crystalline Hf3NbN4/zirconia interface, with 2 interfacial O atoms per nm²; DFT (r2SCAN) (remark: a learned potential made the glass; this method failed its lab check); gate electrode EWF: 3.653 eV
crystalline Hf3TaN4/zirconia interface, with 4.5 interfacial O atoms per nm²; DFT (r2SCAN) (remark: a learned potential made the glass; this method failed its lab check); gate electrode EWF: 3.873 eV
Mg3Au/hafnium oxide interface; DFT (r2SCAN) (remark: a learned potential made the glass; this method failed a lab check: effective work function on HfO₂); gate electrode EWF: 3.36 eV
largely disordered PtY on amorphous HfO2; DFT (r2SCAN) (remark: a learned potential made the glass; this method failed its lab check); gate electrode EWF: 3.437 eV
largely disordered Y3Pt/zirconia interface; DFT (r2SCAN) (remark: a learned potential made the glass; this method failed its lab check); gate electrode EWF: 3.532 eV